yttrium oxyselenide (space group I4/mmm, tetragonal) / SG4 / volume of the conventional unit cell 171.2 Å³ / number of atoms in the cell 10
Cu6TaNbS8 (space group P-42m, tetragonal) / GGA-PBEsol / unit-cell volume (16 atoms) 322.3 Å³
Zn2Mn3O8 (space group R-3m) / r²SCAN+U / cell volume (hexagonal axes, Z = 3) 406.0 Å³
Y6Ni2Te (space group Immm, orthorhombic) / r²SCAN / volume of the conventional unit cell (36 atoms) 944.3 Å³ / volume per atom 26.23 Å³
Mn3PtN antiperovskite / BEEF-vdW (remark: not the ground state) / unit cell volume (Z = 1) 62.65 Å³ / volume per atom 12.53 Å³
CaTl2Se2O8 (space group R-3m) / GGA-PBEsol / conventional cell volume (hexagonal axes, 39 atoms) 608.0 Å³
GaSe2 (space group P-1, triclinic) / PET-OMat-S+D3(BJ) (machine-learned potential) / volume of the unit cell 149.4 Å³ / number of formula units Z 2
Pd6Si2Ge (space group P3) / SevenNet-0 (machine-learned potential) (remark: doubtful: it relaxed to a cell whose proportions differ from the given one's by over 8%) / unit-cell volume 269.0 Å³ / number of atoms in the cell 18